Formula; Space group; System; Functional; Remark; Result
PtLaTe; C2/m; -; r2SCAN+rVV10; -; "number of 5d electrons per lanthanum atom in filled states 2.0; occupied La 5d band center relative to the Fermi level -3.30 eV; number of 4f electrons per lanthanum atom in filled states 0.2; occupied La 4f band center relative to the Fermi level -2.29 eV; number of 5d electrons per platinum atom in filled states 9.0; occupied Pt 5d band center relative to the Fermi level -3.27 eV"
Ca3PN(100) covered by Pt(111), fit 3; -; -; r2SCAN+rVV10 with HSE06 band edges; this method failed a lab check: a barrier's change between two metals on one substrate; "n-type SBH 1.61 eV; p-type SBH 0.00365 eV"
MnBe4Se5; I-4; -; DFT (r2SCAN); -; "m_e* in the ab plane 1.1 m_0; c-axis electron effective mass 0.97 m_0"
InCd2AgSe4; I-42m; -; r2SCAN+rVV10; -; "distance to the convex hull 1 meV atom⁻¹; E_coh 3.02 eV atom⁻¹; calculated density 5.66 g/cm3"
CuPdRhSb; F-43m; Mössbauer signal from 121Sb nuclei; DFT (r2SCAN); -; "isomeric shift of Sb referred to InSb 2.85 mm/s; Mössbauer quadrupole coupling of antimony 0.00 mm/s"
GaSr2BaO4F; I4/mcm; vacant strontium site; r2SCAN with HSE06 band edges; further charges may be stable; "zero-phonon line (ZPL) for electron capture at q = -1 4.12 eV; reorganisation energy λ for electron capture by a centre of charge -1 1.32 eV; mean phonon energy ħω for electron capture at q = -1 49 meV; Huang–Rhys factor (lower bound) for electron capture in the -1 charge state 26.7; classical electron capture barrier for charge state -1 1.49 eV; peak photon energy emitted if electron capture by the -1 charge state is radiative 2.80 eV"
CuPd3Ca2; R-3m; -; DFT (r2SCAN); -; "main component V_zz of the EFG tensor at Ca -0.24 ×10²¹ V/m²; η_Q(Ca) 0.00; magnitude of e²qQ/h at the Ca site 0.235 MHz; highest NQR transition frequency for Ca 0.050 MHz; main component V_zz of the EFG tensor at Pd -12.4 ×10²¹ V/m²; η_Q(Pd) 0.48"
Ni2GeS3; Cc; -; DFT (r2SCAN); -; "avg. Bader vol. (Ni) 12.5 Å³; avg. Bader vol. (Ge) 14.6 Å³; avg. Bader vol. (S) 21.0 Å³"
BaPdCuSi; R3m; -; DFT (r2SCAN); -; "bare Drude plasma energy 5.04 eV; unscreened plasma energy (minimum over polarisation directions) 1.34 eV; lowest plasmon energy ħω_pl 10.92 eV; negative of the ratio of the real to the imaginary part of the permittivity at 633 nm 0.27; solar absorptance of an opaque sample 41 %; visible transmittance T_vis at a film thickness of 10 nm 42 %"
BaSr4Al9; R-3m; -; DFT (r2SCAN); -; "shear modulus G 34.6 GPa; Young's modulus of elasticity 82.6 GPa; Poisson's coefficient ν 0.19; calculated density 3.37 g/cm3; bulk modulus 44.7 GPa; universal anisotropy index A^U 0.15"
C8H10N4NiO6S2; P-1; -; r2SCAN+rVV10; -; "largest phonon frequency in the Brillouin zone 3553 1/cm; maximum ω_LO(Γ) 3553 1/cm; average phonon frequency 996 1/cm; Debye temp. (from avg. phonon frequency) 1910 K; largest phonon band gap 1251 1/cm; vibrational energy at 0 K 185.2 meV atom⁻¹"
Al5P2As3; I-4m2; at 3 GPa; r2SCAN+D4; -; "minimum optical phonon frequency ω_min at the Γ point (imaginary modes negative) 80.31 1/cm; average ε_∞ 7.751; isotropically averaged refractive index n(λ → ∞) 2.784"
SrPb3S4; R-3m; -; DFT (r2SCAN); -; formation energy from the elements -1.1 eV atom⁻¹
AgGeSbO5; C2/c; mobile electrons; r2SCAN + SOC; The undoped crystal's own electrons and holes change the coefficient by 10 μV/K or more up to 10¹⁸ per cm³ at 900 K, and the second set's often at heavier doping and lower temperature too. Those values hang on the gap, and on giving electrons and holes the same relaxation time. r2SCAN usually makes a gap too narrow. HSE06 gives these bands a gap of 2.05 eV; "S (900 K, doping 1e+18 cm⁻³) -418 uV/K; S (900 K, doping 1e+19 cm⁻³) -292 uV/K; S (900 K, doping 1e+20 cm⁻³) -122 uV/K"
GeP2; Pbam; oxygen at the phosphorus position, site 4h at 0.05 0.9 0.5; hybrid DFT (HSE06); further charges may be stable; "charge-state transition level (+1/-1) referenced to the VBM 0.98 eV; charge-state transition level (+1/-1) under the CBM 0.66 eV"
Zr5TiPd4; P4/mmm; -; DFT (r2SCAN); -; "shear modulus G 34.2 GPa; Young's modulus of elasticity 94.4 GPa; Poisson's coefficient ν 0.38; calculated density 8.18 g/cm3; bulk modulus 130 GPa; universal anisotropy index A^U 0.44"
Hg2CuBS4; I-4; +1.5% uniaxial strain along [100]; vdW-DF3-opt1; -; volume 19 Å^3/atom
Cs2HfCl4Br2; C2/m; -; DFT (LDA); -; volume 28 Å^3/atom
Mo3WSe2S6; P3m1; -; r2SCAN+rVV10 and r2SCAN; -; "position of the strongest infrared absorption band 294 1/cm; IR intensity of the most intense mode 98.7 km/mol; total intensity of the IR-active modes 200 km/mol; max. polar LO freq. 468 1/cm"
Sc3Y2S4; P-3m1; -; DFT (r2SCAN); metallic, and in good metals electrons carry most of the heat; "Pugh's ductility index (B/G) 1.85; longitudinal sound velocity 6.26 km/s; transverse elastic wave velocity v_t 3.51 km/s; average elastic wave velocity v_m 3.90 km/s; characteristic Debye temperature Θ 425 K; minimum lattice thermal conductivity κ_min 0.99 W/mK"
Ge7SiC8; R3m; -; rev-vdW-DF2; -; near-Fermi-level density of states (DOS, window half-width ≈ 0.4 eV) 0.165 states/eV per atom
CsTbS2; R-3m; -; r2SCAN+rVV10; -; "avg. Bader charge (Cs) 0.79 e; avg. Bader charge (Tb) 1.97 e; avg. Bader charge (S) -1.38 e"
Zn2TiMg; -; thin film exposing the (110) face, about 9 Å thick; hybrid DFT (HSE06); -; near-Fermi-level density of states (DOS, window half-width ≈ 0.2 eV) 0.409 states/eV per atom
PdSe2O6; P2_1/c; -; hybrid DFT (HSE06); -; "calculated lowest direct bandgap 2.86 eV; bandgap calculated with spin–orbit coupling (SOC) 2.84 eV"
AcY2Na3S6; C2/m; -; DFT (r2SCAN); -; "number of 4d electrons per yttrium atom in filled states 1.7; number of 6d electrons per actinium atom in filled states 1.8; number of 5f electrons per actinium atom in filled states 0.5; barycentre of the filled part of the Ac 5f band referenced to the valence band edge E_v -2.18 eV; number of 3p electrons per sulfur atom in filled states 4.9; barycentre of the filled part of the S 3p band referenced to the valence band edge E_v -1.27 eV"
Ni3PtZn4; Pmmm; -; DFT (r2SCAN); -; volume 12 Å^3/atom
SrMg5Bi4; P-3m1; electrons; r2SCAN + SOC; The undoped crystal's own electrons and holes change the coefficient by 10 μV/K or more up to 10¹⁹ per cm³ at 300 K, up to 10²⁰ at 600 K and up to 10²⁰ at 900 K, and the second set's often at heavier doping and lower temperature too. Those values hang on the gap, and on giving electrons and holes the same relaxation time. r2SCAN usually makes a gap too narrow. HSE06 gives these bands no gap; "S (300 K, doping 1e+18 cm⁻³) -114 uV/K; S (300 K, doping 1e+19 cm⁻³) -261 uV/K; S (300 K, doping 1e+20 cm⁻³) -132 uV/K; S (300 K, doping 1e+21 cm⁻³) -19 uV/K"
LiSr3Be3B3O9F4; R3m; at 600 K; DFT (r2SCAN); -; "κ_L,a 1.4 W/mK; lattice thermal conductivity along the b axis 1.4 W/mK; phonon thermal conductivity parallel to c 1.1 W/mK"
CaBeO2; I-42d; +0.5% biaxial strain in the (001) plane; DFT-PBEsol; -; calculated smallest direct gap 4.788 eV
Y2InScN4; C2/m; -; DFT-PBEsol; -; "polycrystalline transverse sound velocity 4.166 km/s; θ_D^el 584.5 K"
ZnEuGe; P6_3/mmc; (10-12) surface plane; r2SCAN+rVV10; -; E_surf 1.1 J m-2
α-Bi2O3; P21/c; (10-1) surface, ending in Bi (out of BiO) over O (out of BiO) and Bi; DFT (r2SCAN); -; E_surf 0.4 J m-2